{"formula": "orthorhombic Ag₃Sn", "xc": "optB88-vdW", "unit-cell volume [Å³]": 156.6, "number of formula units Z": 2, "volume per atom [Å³]": 19.57}